compound; space group; system; functional; remark; result
Hf2Ti2CN3; Imm2; -; DFT-PBEsol; -; "near-Fermi-level density of states (DOS, window half-width ≈ 0.2 eV) 0.326 states/eV per atom; GH 187.9 GPa; VRH-averaged elastic modulus E 458.6 GPa; VRH Poisson's ratio 0.220; isotropic aggregate VP 7.276 km/s; vt (polycrystal) 4.358 km/s"
SnSe2 on SnS2; -; -; r2SCAN+rVV10 with HSE06 band edges; this method failed a lab check: barrier for holes; valence band offset ΔEv (positive if lower in SnSe2) -0.870 eV
YLa4Se5; I4/m; -; r2SCAN+rVV10; -; DOS at EF 0.59 per eV per atom
4M-YSeF; -; selenium-site nitrogen (N_Se), Wyckoff position 2e at (0.59, 0.25, 0.77); r2SCAN with HSE06 band edges; -; "E_ZPL (electron capture, initial charge 0) 2.16 eV; lattice relaxation energy for electron capture by the 0 charge state 0.68 eV; average phonon energy for electron capture in charge state 0 25 meV; lower bound on the electron–phonon coupling strength (Huang–Rhys S) for electron capture at defect charge 0 27.6; classical electron capture barrier ΔEb (initial charge 0) 0.80 eV; peak photon energy emitted if electron capture by the 0 charge state is radiative 1.48 eV"